DFT results

According to AM05, TiVCSi in P-3m1 (-2.4% uniaxial strain along [0001]) has a DOS near E$_{F}$ (about ±0.2 eV) of 0.421 states/eV per atom, an elastic strain energy of 6.076 meV atom⁻¹ and an axial stress under uniaxial loading (tensile positive) of -7.001 GPa. According to r2SCAN+U, a configurationally random alloy of GdGa$_{0.125}$Ti$_{0.875}$O$_{3}$ in Pnma, orthorhombic has an avg. NN spacing (Ti–O) of 2.05 Å and an avg. NN spacing (Ga–O) of 2.01 Å. According to DFT-r2SCAN, the Zr-Mn-Ni compound ZrMnNi in Imma, orthorhombic has a magnetic ordering (Curie) temperature of 771 K, a T$_{MF}$ of 905 K, a Curie-Weiss temperature θ$_{CW}$ of 905 K and a magnon bandwidth of 247 meV. At the DFT-r2SCAN level, the strontium europium protactinium oxide Sr$_{2}$EuPaO$_{6}$ in C2/m, monoclinic shows a N$_{V}$ (300 K) of 4.1e+19 per cm³, a separation of the two highest valence bands in the VBM spin channel of 0.24 eV and an energy separation between the spin-up and spin-down valence-band maxima of 0.75 eV. According to DFT-r2SCAN, the (001) surface plane of silver gold phosphide AgAuP$_{3}$ in C2/m, monoclinic (terminated by half a layer of Ag over P, from the bulk band edges) has a surface electron affinity (EA) of 4.66 eV. At the r2SCAN+D3(BJ) level, Ga₄TeSeS₂ in P1, No. 1 shows a hole eff. mass (directional harmonic avg.) of 0.446 m_0. At the DFT (LDA) level, the (10-11) surface plane of Ni-Cu compound NiCu in R-3m, rhombohedral (film thickness 8.5 Å) shows a DOS near E$_{F}$ (about ±0.2 eV) of 1.205 states/eV per atom, a spin polarization P close to the Fermi level of -64.08 % and a maximum spin magnetic moment on a single atom of 0.488 Bohr magnetons. According to DFT-r2SCAN, the Sc-Pt-Al compound ScPt$_{2}$Al$_{4}$ in R-3m, rhombohedral has a density of 7.90 g/cc, an energy relative to competing phases of 17 meV atom⁻¹, an energy of cohesion of 5.27 eV atom⁻¹ and a density of states at the Fermi level of 0.20 per eV per atom.